Q: What does r2SCAN+rVV10 give for GeSe2 (Fdd2, no. 43)?
A: The specific heat capacity at 300 K is 0.306 J/(g K).

Q: What does r2SCAN+rVV10 give for sphalerite-type CdTe?
A: The specific heat capacity at 300 K is 0.203 J/(g K).

Q: What does r2SCAN give for ZnAlPSe (R3m)?
A: The specific heat capacity at 300 K is 0.439 J/(g K).